Calculations on GaGeSb (space group P3̄m1) with r²SCAN+rVV10 yield a real part of the dielectric function at 633 nm of 16 and an absorptive part ε2 of the complex permittivity for 633 nm light of 12.
Calculations on rhombohedral Bi₂Te₃ (uniaxially strained by +3% along [112̄0]) with SevenNet-l3i5+D3(BJ) (machine-learned potential) yield an E_strained − E_unstrained of 2.941 meV/atom and a uniaxial stress (tension positive) of 0.933 GPa.
With r²SCAN, we obtain for Rh₄Si₄Y₃ (space group Immm) an Y 4d partial density of states at the Fermi level per eV per Y atom of 0.53, a Rh 4d partial density of states at the Fermi level per eV per Rh atom of 0.37 and a Si 3p partial density of states at the Fermi level per eV per Si atom of 0.35.
Calculations on the Fe₂LaSi₂(001) surface (space group I4/mmm) with r²SCAN yield a workfunction of 1.9 eV.